First-principles data

We ran AM05 on thortveitite (Sc2Si2O7) [C2/m] and found that its unit cell volume (22 atoms) is 254.4 Å³.
When Cu3Au2Zn4 [C2/m] is calculated with DFT (r2SCAN), the volume of the conventional unit cell is 248.4 Å³, the number of atoms in the cell is 18 and the volume per atom is 13.80 Å³.
When SrPtH2 [R-3m] is calculated with hybrid DFT (HSE06), the unit cell volume (hexagonal axes, Z = 3) is 203.9 Å³.
When V4GaAlB4 [Cmmm] is calculated with DFT-PBEsol, the unit-cell volume is 200.1 Å³, the number of atoms in the cell is 20 and the volume per atom is 10.01 Å³.
When Ta3VSe10 [Pm] is calculated with PET-MAD-S 1.6 (machine-learned potential), the volume of the unit cell (Z = 1) is 380.4 Å³ and the volume per atom is 27.17 Å³.
We ran r2SCAN+D3(BJ) on SrGaN [P4/nmm] and found that its volume of the conventional unit cell is 110.2 Å³ and its number of formula units Z is 2.
We ran r2SCAN+rVV10 on Ca6Au2NS [P21/c] and found that its volume of the conventional unit cell (Z = 2) is 496.0 Å³.
When Sr2PbSnO6 [P4/mmm] is calculated with DFT-PBEsol, the volume of the conventional unit cell is 142.8 Å³ and the number of atoms in the cell is 10.
When SrTa19Ru10 [P4/mmm] is calculated with DFT (r2SCAN), the unit cell volume is 507.0 Å³ and the number of formula units Z is 1.
When PtBi6Te2 [P-3m1] is calculated with r2SCAN+D4, the unit cell volume (9 atoms) is 289.1 Å³.
We ran DFT-PBE on Cd3ZnSe4 [P-43m] and found that its cell volume V is 224.8 Å³, its number of atoms in the cell is 8 and its volume per atom is 28.09 Å³.
When BaTa2N4 [Cmcm] is calculated with DFT (r2SCAN), the unit cell volume is 373.2 Å³, the number of formula units Z is 4 and the volume per atom is 13.33 Å³.
We ran DFT-PBE on SnWO4 [I41md] and found that its conventional cell volume (24 atoms) is 331.0 Å³.
We ran DFT (r2SCAN) on LiSn2As2 [R-3m] and found that its unit cell volume (hexagonal axes) is 357.4 Å³ and its number of atoms in the cell is 15.
We ran DFT-PBE on K2Sn2S5 [C2/c] and found that its unit cell volume is 1005 Å³ and its number of atoms in the cell is 36.
We ran PBE+U on CsRb2V2F9 [P63/mmc] and found that its volume of the unit cell (28 atoms) is 521.1 Å³.